At the PBE0+SOC level, PbMg2Se2S (C2/m, #12) shows a ΔH_mix relative to Mg2PbS3 (P-3m1) and Mg2PbSe3 (P-3m1) of 2.338 meV atom⁻¹.